When Li2CoGe (F-43m) is calculated with DFT-r2SCAN, the mass per unit volume is 4.70 g/cm3, the energy relative to competing phases is 111 meV/atom and the cohesive energy of the solid is 3.11 eV per atom.

When monoclinic TlLuTeSe (P21/m, monoclinic) is calculated with r²SCAN+rVV10, the mass per unit volume is 8.05 g/cm3, the energy relative to competing phases is -4 meV/atom and the cohesive energy of the solid is 4.37 eV per atom.

When orthorhombic CaPtGa (Pnma, orthorhombic) is calculated with DFT-r2SCAN, the mass per unit volume is 8.52 g/cm3, the energy relative to competing phases is -25 meV/atom, the cohesive energy of the solid is 4.52 eV per atom and the Fermi-level density of states is 0.55 per eV per atom.

We ran DFT-r2SCAN on cubic Th3GaN (Pm-3m, cubic) and found that its mass per unit volume is 10.75 g/cm3, its energy relative to competing phases is 152 meV/atom, its cohesive energy of the solid is 5.88 eV per atom and its Fermi-level density of states is 0.88 per eV per atom.